We ran r²SCAN on hexagonal Ta3CN2 in P-62m and found that its formation energy is -1.00 eV/atom.

When tetragonal Ge2Nb4GaSiSb4 in I-42m is calculated with r²SCAN, the formation energy is -0.40 eV/atom.

We ran r²SCAN on monoclinic ordered Al0.25Ga0.75P0.5Sb0.5 in C2 and found that its formation energy is -0.37 eV/atom.

We ran HSE on orthorhombic OsNi5 in Cmmm and found that its formation energy is 0.33 eV/atom.

We ran r²SCAN on hexagonal LaZnGa in P63mc and found that its formation energy is -0.63 eV/atom.

We ran r²SCAN on SrMnFeP2 in I-4m2 and found that its formation energy is -0.84 eV/atom.

When orthorhombic Pd2HfO5 in Pnma is calculated with r²SCAN, the formation energy is -1.71 eV/atom.

When rhombohedral Al2B3P4N in R3m is calculated with r²SCAN, the formation energy is -0.06 eV/atom.

We ran r²SCAN on MnHfN2 in P2/c and found that its formation energy is -1.29 eV/atom.

When trigonal GaAl2BN4 in P3m1 is calculated with RPA@r2SCAN, the formation energy is -1.01 eV/atom.

When rhombohedral ordered ZnS0.4Te0.6 in R3m is calculated with r²SCAN, the formation energy is -0.66 eV/atom.

We ran r²SCAN on Mg3Hg3Se4Te2 in P3m1 and found that its formation energy is -0.77 eV/atom.

When Th5Pa3N8 in R-3m is calculated with r²SCAN, the formation energy is -1.75 eV/atom.

We ran rev-vdW-DF2 on orthorhombic CoPt in Pmma (remark: not the ground state; doubtful: it includes the strain energy of another functional's geometry) and found that its formation energy is -0.02 eV/atom. Experiment gives CoPt (P4/mmm) a formation enthalpy of -26.8 kJ/mol (ordered).

We ran r²SCAN on tetragonal Be2GeO4 in I-42m and found that its formation energy is -2.38 eV/atom.

When hexagonal Sc3RhGa3Si2 in P-62m is calculated with r²SCAN, the formation energy is -0.83 eV/atom.